{"formula": "Cu1 Ni1 Ta1 W1", "sg": "Pmmm, no. 47", "xc": "DFT (LDA)", "mean density of states in a window of roughly ±0.2 eV centred on E_F [states/eV per atom]": 0.770, "average Fermi velocity [10⁵ m/s]": 3.866}
{"formula": "P4/mmm NbIr(101) on P63/mmc TiSe(10-10)", "xc": "r2SCAN+rVV10", "W_sep [J/m2]": 2.57, "shortest interatomic distance across the interface [Å]": 2.47, "work function of NbIr minus that of TiSe [eV]": 0.494}